First-principles data

- BiY₂ (space group P4/nmm): r2SCAN+rVV10 E_above_hull 1 meV atom⁻¹, cohesive energy per atom 4.53 eV/atom, N(EF) 0.61 per eV per atom, unrenormalized Sommerfeld coefficient γ0 4.32 mJ/(mol K²), theoretical density 7.29 g/cm³, E_form (SOC) -0.762 eV/atom